crystal, symmetry, system, observed, method, remark, result
melilite-type Ho2Be2SiO7, -, at 600 K, -, r2SCAN, -, median mean free path (MFP) of heat-conducting phonons 38 nm; κ-weighted median phonon speed 3.5 km/s; median lifetime of heat-carrying phonons 9.5 ps
Ga3AlPSb3, R3m, "+1% biaxial strain in the (0001) plane, other dimensions held", -, PET-OMAD-S (machine-learned potential), -, ΔE vs. the undeformed cell 2.103 meV/atom; mean in-plane stress σ∥ (positive = tensile) 1.239 GPa
Cd4TeSeS2, #121, Va_Cd, -, r2SCAN+rVV10 with HSE06 band edges, -, number of singly occupied orbitals in the +2 charge state 0.00; number of singly occupied orbitals in the 0 charge state 0.00; number of singly occupied orbitals in the -1 charge state 1; number of singly occupied orbitals in the -2 charge state 0.00
ZnSn(SO4)2, #148, -, -, r2SCAN, -, ⟨q_Bader⟩(Zn) 1.50 e; ⟨q_Bader⟩(Sn) 1.60 e; ⟨q_Bader⟩(S) 4.06 e; ⟨q_Bader⟩(O) -1.40 e
Mn2Pd8Sn, #12, 119Sn nuclear gamma resonance (NGR) spectrum, -, r2SCAN, -, Sn isomer shift relative to CaSnO3 or SnO2 1.49 mm/s; quadrupole splitting ΔEQ of Sn 0.48 mm/s; main component Vzz of the EFG tensor at Sn -5.56 ×10²¹ V/m²; EFG asymmetry (Sn) 0.45
B2 CoAl, -, "B_Al, 12.5% B", -, v2-sregTM, "doubtful: the k-mesh, or the interpolation on it, may be too coarse", electronic density of states near the Fermi level (within about 0.4 eV) 0.476 states/eV per atom
La3Rh8Au, R-3m, -, -, r2SCAN, -, optical reflectivity R at 450 nm 58 %; optical reflectivity R at 550 nm 62 %; optical reflectivity R at 633 nm 66 %; optical reflectivity R at 650 nm 67 %
AgTeSe3, #12, -, -, r2SCAN+rVV10, -, 400–700 nm absorption cross section per volume of a sphere in water in the small-particle limit 11 μm²/μm³; 700–1350 nm absorption cross section per volume of a sphere in water in the small-particle limit 7.0 μm²/μm³
NbCo5Al4, #123, -, -, r2SCAN, -, orbital-resolved DOS at EF for Nb 4d (eV⁻¹ per Nb atom) 0.75; orbital-resolved DOS at EF for Co 3d (eV⁻¹ per Co atom) 0.38; orbital-resolved DOS at EF for Al 3p (eV⁻¹ per Al atom) 0.10
KNa7Pb2O7, #14, -, -, r2SCAN, -, effective mass of electrons along the crystallographic b axis 0.70 m0; effective electron mass in the c direction 0.72 m0; a-axis electron effective mass 25 m0
rock-salt LuS, -, (100)-oriented surface, -, r2SCAN, -, E_surf 0.65 J m-2
Ba2Si, #62, Va_Si, -, HSE06, further charges may be stable, (2+/1+) double donor level above the valence band 0.29 eV; (2+/1+) double donor level below the conduction band 0.01 eV; (1+/0) donor level above the valence band 0.30 eV; (1+/0) donor level below the conduction band 0.00 eV
hexagonal elpasolite Cs2NaAlF6, R-3m, -, -, r2SCAN, -, energy above the ground-state hull 0.0 meV/atom; energy of cohesion 4.57 eV/atom; density 4.37 g/cc
Ba2AgAuSb2, P-6m2, -, -, PBEsol, -, lowest zone-centre optic mode frequency (negative when imaginary) 46.40 cm^-1
Mg7O6F2, #164, -, -, r2SCAN, -, volume per atom 9.8 Å³/atom
KAlO2, #122, -, "KAlO2 (cubic, Fd-3m): refractive index = 1.603 (single crystal, at 589 nm)", HSE06+BSE, -, lowest direct exciton binding energy 0.784 eV; n at 589 nm including e–h interaction 1.711
Ba3Ga2HfO8, P-3m1, electrons, -, HSE06 with spin–orbit coupling, -, 300 K Seebeck coefficient when doped to 1e+18 carriers per cubic centimeter -378 uV/K; 300 K Seebeck coefficient when doped to 1e+19 carriers per cubic centimeter -190 uV/K; 300 K Seebeck coefficient when doped to 1e+20 carriers per cubic centimeter -58 uV/K
Ba3In2O6, #139, -, -, r2SCAN+rVV10, -, density 6.49 g/cc; decomposition energy (negative if stable) -20 meV/atom; energy of cohesion 5.12 eV/atom
Li2BeSiS4, #112, temperature: 300, -, "Boltzmann equation in PET-MAD, on a structure that the potential relaxed and DFT didn't", -, "coherence fraction κC/κL at room temperature (MLIP, BTE) 1.43 %; 4ph share of the total scattering rate of heat-carrying phonons at room temperature (phonon BTE with an ML potential) 7.4 %; mean free path above which phonons carry half of the heat at room temperature (Boltzmann transport, machine-learned potential) 86.9 nm; κL along a at room temperature (MLIP, BTE) 16.23 W/m-K; κL along b at room temperature (BTE, MLIP) 16.23 W/m-K; lattice thermal conductivity along [001] at room temperature obtained by solving the BTE with MLIP force constants 16.28 W/m-K"
BaNiSbH2, #194, -, -, r2SCAN, -, optical reflectivity R at 450 nm 34 %; optical reflectivity R at 550 nm 35 %; optical reflectivity R at 633 nm 36 %; optical reflectivity R at 650 nm 37 %
NaRu2P2, #139, -, -, r2SCAN, -, 400–700 nm absorption cross section per volume of a sphere in water in the small-particle limit 16 μm²/μm³; 700–1350 nm absorption cross section per volume of a sphere in water in the small-particle limit 8.0 μm²/μm³
WPt2Au, P4/mmm, -, -, r2SCAN, -, ρλ along the worst axis 12.1 ×10⁻¹⁶ Ω m²
C12H32N2O20P4Sn6, #2, -, -, r2SCAN+rVV10, -, elastic constant C11 39.8 GPa; elastic constant C12 18.4 GPa; elastic constant C13 15.4 GPa; elastic constant C22 53.1 GPa; elastic constant C23 21.4 GPa; elastic constant C33 35.1 GPa
Na4MgTeO6, C2, "Ho-on-Na substitution, site 2b at 0 0.16 0.5", -, r2SCAN with HSE06 band edges, further charges may be stable, 300 K emission peak width (FWHM) for capture of a VBM hole by the 0 charge state 0.67 eV